Q: What does HSE06 give for orthorhombic beryllium silicon nitride [Pna21]?
A: The volume of the unit cell is 132.5 Å³ and the number of atoms in the cell is 16.

Task: estimate the r2SCAN+SOC result for CdHgSTe [Pmm2].
Answer: volume of the unit cell 240.1 Å³, number of formula units Z 2 and volume per atom 30.01 Å³